Computed values

- Ca1 In1 Mg1 (P-62m, #189): r²SCAN solar absorptance αs (flat surface) 36 %, plasmonic figure of merit −ε′/ε″ at 532 nm 0.48, 532 nm reflectivity 61 %, visible light transmittance of a film 10 nm thick 25 %, ΔR between polarizations at 532 nm 10 points
- In5 Pd8 Ti3 (Pm-3m, #221): r²SCAN solar absorptance αs (flat surface) 46 %, plasmonic figure of merit −ε′/ε″ at 633 nm 0.00, 633 nm reflectivity 50 %, visible light transmittance of a film 10 nm thick 24 %, ΔR between polarizations at 633 nm 0 points, second-largest principal plasma energy ħω_p as a fraction of the largest 1
- C49 hafnium disilicide: r2SCAN+rVV10 solar absorptance αs (flat surface) 46 %, plasmonic figure of merit −ε′/ε″ at 633 nm 0.00, 633 nm reflectivity 53 %, visible light transmittance of a film 10 nm thick 18 %, ΔR between polarizations at 633 nm 2 points, second-largest principal plasma energy ħω_p as a fraction of the largest 0.91
- Ga7 Ge1 Ni2 Y2 (I4mm, #107): r²SCAN solar absorptance αs (flat surface) 37 %, plasmonic figure of merit −ε′/ε″ at 633 nm 0.00, 633 nm reflectivity 59 %, visible light transmittance of a film 10 nm thick 16 %, ΔR between polarizations at 633 nm 10 points, average interband ε2 from 800 to 2500 nm 41.2
- Al1 B1 Be1 (F-43m, #216), wavelength: 250, thickness: 10: GGA-PBEsol solar absorptance αs (flat surface) 66 %, visible light transmittance of a film 10 nm thick 55 %, photon-energy span of the hyperbolic band 0.00 eV, ΔR between polarizations at 250 nm 0 points
- lutetium tritelluride (P4/nmm, #129): r2SCAN+rVV10 solar absorptance αs (flat surface) 42 %, plasmonic figure of merit −ε′/ε″ at 633 nm 1.28, 633 nm reflectivity 65 %, visible light transmittance of a film 10 nm thick 74 %, ΔR between polarizations at 633 nm 57 points
- Mg1 Pd1 Sn1 (Pnma, #62): r²SCAN solar absorptance αs (flat surface) 40 %, plasmonic figure of merit −ε′/ε″ at 633 nm 0.01, 633 nm reflectivity 56 %, visible light transmittance of a film 10 nm thick 21 %, ΔR between polarizations at 633 nm 14 points, second-largest principal plasma energy ħω_p as a fraction of the largest 0.77
- CaZr2S3 (P-3m1): r2SCAN+rVV10 solar absorptance αs (flat surface) 45 %, plasmonic figure of merit −ε′/ε″ at 633 nm 0.00, 633 nm reflectivity 54 %, visible light transmittance of a film 10 nm thick 29 %, ΔR between polarizations at 633 nm 11 points
- NaSrHg2 (P4/nmm): r²SCAN solar absorptance αs (flat surface) 27 %, plasmonic figure of merit −ε′/ε″ at 800 nm 2.82, 800 nm reflectivity 85 %, visible light transmittance of a film 10 nm thick 61 %, ΔR between polarizations at 800 nm 10 points, second-largest principal plasma energy ħω_p as a fraction of the largest 1
- Ba1 Hg1 Mg1 (P4/nmm, #129): r²SCAN solar absorptance αs (flat surface) 38 %, plasmonic figure of merit −ε′/ε″ at 532 nm 0.07, 532 nm reflectivity 48 %, visible light transmittance of a film 10 nm thick 38 %, ΔR between polarizations at 532 nm 7 points
- Ca1 Mg1 Pd1 (Pnma, #62): r²SCAN solar absorptance αs (flat surface) 30 %, plasmonic figure of merit −ε′/ε″ at 633 nm 1.24, 633 nm reflectivity 74 %, visible light transmittance of a film 10 nm thick 40 %, ΔR between polarizations at 633 nm 3 points
- Pt2ZrAl (P63/mmc): r²SCAN solar absorptance αs (flat surface) 52 %, plasmonic figure of merit −ε′/ε″ at 633 nm 0.00, 633 nm reflectivity 37 %, visible light transmittance of a film 10 nm thick 34 %, ΔR between polarizations at 633 nm 17 points, second-largest principal plasma energy ħω_p as a fraction of the largest 1
- In4 Pd1 Sr1 (Cmcm, #63): r²SCAN solar absorptance αs (flat surface) 28 %, plasmonic figure of merit −ε′/ε″ at 633 nm 0.83, 633 nm reflectivity 72 %, visible light transmittance of a film 10 nm thick 24 %
- Al1 Cd2 Li2 (R-3m, #166): r²SCAN solar absorptance αs (flat surface) 34 %, plasmonic figure of merit −ε′/ε″ at 350 nm 1.36, 350 nm reflectivity 73 %, visible light transmittance of a film 10 nm thick 18 %, ΔR between polarizations at 350 nm 6 points, second-largest principal plasma energy ħω_p as a fraction of the largest 1
- dimagnesium silicide (Pnma, #62): r²SCAN solar absorptance αs (flat surface) 47 %, plasmonic figure of merit −ε′/ε″ at 633 nm 0.00, 633 nm reflectivity 55 %, visible light transmittance of a film 10 nm thick 13 %
- Al1 In1 Pt1 (F-43m, #216): r²SCAN solar absorptance αs (flat surface) 21 %, plasmonic figure of merit −ε′/ε″ at 633 nm 3.60, 633 nm reflectivity 88 %, visible light transmittance of a film 10 nm thick 60 %, ΔR between polarizations at 633 nm 0 points, second-largest principal plasma energy ħω_p as a fraction of the largest 1
- Th3C2As (P-3m1): r²SCAN solar absorptance αs (flat surface) 60 %, plasmonic figure of merit −ε′/ε″ at 633 nm 0.00, 633 nm reflectivity 37 %, visible light transmittance of a film 10 nm thick 43 %, ΔR between polarizations at 633 nm 2 points, second-largest principal plasma energy ħω_p as a fraction of the largest 1
- dimagnesium plumbide (Pnma, #62): r²SCAN solar absorptance αs (flat surface) 40 %, plasmonic figure of merit −ε′/ε″ at 250 nm 1.92, 250 nm reflectivity 73 %, visible light transmittance of a film 10 nm thick 9 %, ΔR between polarizations at 250 nm 0 points
- Os1 P1 Sc1 (Pnma, #62): r²SCAN solar absorptance αs (flat surface) 52 %, plasmonic figure of merit −ε′/ε″ at 633 nm 0.00, 633 nm reflectivity 48 %, visible light transmittance of a film 10 nm thick 24 %, ΔR between polarizations at 633 nm 9 points
- Ir2 Lu1 (Fd-3m, #227): r²SCAN solar absorptance αs (flat surface) 34 %, plasmonic figure of merit −ε′/ε″ at 633 nm 0.05, 633 nm reflectivity 65 %, visible light transmittance of a film 10 nm thick 12 %, ΔR between polarizations at 633 nm 0 points, second-largest principal plasma energy ħω_p as a fraction of the largest 1
- Al2 Ca1 Pt1 (Cmcm, #63): r²SCAN solar absorptance αs (flat surface) 41 %, plasmonic figure of merit −ε′/ε″ at 532 nm 0.00, 532 nm reflectivity 45 %, visible light transmittance of a film 10 nm thick 38 %, ΔR between polarizations at 532 nm 4 points
- ThTe2Se (Cmcm): r2SCAN+rVV10 solar absorptance αs (flat surface) 47 %, plasmonic figure of merit −ε′/ε″ at 1550 nm 2.09, 1550 nm reflectivity 69 %, ΔR between polarizations at 1550 nm 66 points
- Ba1 Ge1 H1 Mg1 (P4/nmm, #129): r2SCAN+rVV10 solar absorptance αs (flat surface) 65 %, plasmonic figure of merit −ε′/ε″ at 633 nm 0.00, 633 nm reflectivity 23 %
- As2 Rb1 Rh2 (I4/mmm, #139): r2SCAN+rVV10 solar absorptance αs (flat surface) 61 %, plasmonic figure of merit −ε′/ε″ at 633 nm 0.00, 633 nm reflectivity 34 %, visible light transmittance of a film 10 nm thick 33 %, ΔR between polarizations at 633 nm 2 points, average interband ε2 from 800 to 2500 nm 8.2
- Ge3 Pd1 Sr1 (I4mm, #107): r²SCAN solar absorptance αs (flat surface) 41 %, plasmonic figure of merit −ε′/ε″ at 532 nm 0.00, 532 nm reflectivity 47 %, visible light transmittance of a film 10 nm thick 31 %, ΔR between polarizations at 532 nm 4 points
- AuCu3-type ThSn3: r2SCAN+rVV10 solar absorptance αs (flat surface) 27 %, plasmonic figure of merit −ε′/ε″ at 800 nm 0.73
- TiWP2 (P63/mmc), wavelength: 633, thickness: 10: GGA-PBEsol solar absorptance αs (flat surface) 47 %, VLT of a 10 nm film 21 %, photon-energy span of the hyperbolic band 0.00 eV
- Pd2 Si2 Sr1 (I4/mmm, #139): r²SCAN solar absorptance αs (flat surface) 36 %, plasmonic figure of merit −ε′/ε″ at 800 nm 1.01, 800 nm reflectivity 70 %, visible light transmittance of a film 10 nm thick 51 %, ΔR between polarizations at 800 nm 12 points
- Ag1 Ga1 Pt2 (I4/mcm, #140): r²SCAN solar absorptance αs (flat surface) 38 %, plasmonic figure of merit −ε′/ε″ at 633 nm 0.32, 633 nm reflectivity 62 %, visible light transmittance of a film 10 nm thick 23 %
- Ca1 Ga2 Pt2 (I4/mmm, #139): r²SCAN solar absorptance αs (flat surface) 30 %, plasmonic figure of merit −ε′/ε″ at 633 nm 1.13, 633 nm reflectivity 73 %, visible light transmittance of a film 10 nm thick 40 %
- Ga8 Li1 Pt4 (Pm-3m, #221): r²SCAN solar absorptance αs (flat surface) 24 %, plasmonic figure of merit −ε′/ε″ at 633 nm 2.11, 633 nm reflectivity 80 %, visible light transmittance of a film 10 nm thick 51 %, ΔR between polarizations at 633 nm 0 points, second-largest principal plasma energy ħω_p as a fraction of the largest 1
- Al1 Rh2 Si1 (Fm-3m, #225): r²SCAN solar absorptance αs (flat surface) 46 %, plasmonic figure of merit −ε′/ε″ at 532 nm 0.00, 532 nm reflectivity 37 %, visible light transmittance of a film 10 nm thick 42 %, ΔR between polarizations at 532 nm 0 points